Computed values

When Al4SiC4 (P63mc) is calculated with r²SCAN (remark: doubtful: a label or description may not fit the structure that was computed), the longest Al–neighbour distance in the first coordination sphere is 2.146 Å.